We ran r²SCAN on Y$_2$Pt$_3$AlGe$_4$ (P$\bar{4}$m2) and found that its unit cell volume (Z = 1) is 182.9 Å³. We ran r²SCAN on Tl$_2$PbMo$_2$O$_8$ (R$\bar{3}$m) and found that its unit cell volume (hexagonal axes, Z = 3) is 684.5 Å³. We ran r2SCAN+rVV10 on NbTeIBr$_2$ (P2/c) and found that its unit cell volume (20 atoms) is 642.2 Å³ and its volume per atom is 32.11 Å³. When Ni$_3$AuCu$_2$Bi$_2$ (Amm2) is calculated with GGA-PBEsol, the volume of the unit cell (16 atoms) is 247.3 Å³. We ran r²SCAN on RbF$_2$ (I4/mmm) and found that its unit cell volume is 112.1 Å³ and its number of formula units Z is 2. When LiSbO$_2$ (P3m1) is calculated with PBE+D3(BJ), the volume of the conventional unit cell (4 atoms) is 59.82 Å³ and the volume per atom is 14.95 Å³. When NaCl-type CsH is calculated with r2SCAN+D3, the volume of the unit cell (Z = 4) is 252.6 Å³ and the volume per atom is 31.57 Å³. We ran LAK on Sr2CdGe2OS6 (P-421m) and found that its unit-cell volume (24 atoms) is 598.6 Å³ and its volume per atom is 24.94 Å³. We ran r²SCAN on Nb$_2$AlC (R3m) and found that its volume of the conventional unit cell (hexagonal axes, 12 atoms) is 174.5 Å³. We ran PET-OMat-S+D3(BJ) (machine-learned potential) on SnSi$_3$As$_4$S$_4$ (P1) and found that its volume of the conventional unit cell is 285.3 Å³, its number of formula units Z is 1 and its volume per atom is 23.77 Å³. When Sc5AuGa4 (P4/mmm) is calculated with r²SCAN, the volume of the unit cell (10 atoms) is 188.3 Å³. We ran GGA-PBEsol on Ni$_3$Zn$_2$Sn$_2$ (C2/m) and found that its volume of the conventional unit cell (Z = 2) is 222.0 Å³ and its volume per atom is 15.86 Å³.